With r²SCAN, we obtain for HfZrZn2 (space group Fm-3m, #225) a cell volume of 287.7 Å³ and a number of formula units Z of 4.

With r²SCAN, we obtain for Hf2IrPtCu2Al2 (space group Pmmm, #47) a cell volume of 123.9 Å³ and a number of formula units Z of 1.